DFT-HSE06 gives WAl2SiON4 [P3m1] a theoretical least direct gap of 1.58 eV. DFT-r2SCAN gives IrTlTeO6 [Imma] an energy above hull of 44 meV/atom, a cohesive energy of 4.10 eV/atom, a density of 8.03 g/cm³ and a formation energy with spin-orbit coupling of -0.913 eV/atom.